{"compound": "CaCu2Si2", "space_group": "I4/mmm, no. 139", "method": "anisotropic Eliashberg theory in PBEsol", "anisotropic Eliashberg Tc [K]": 0.0}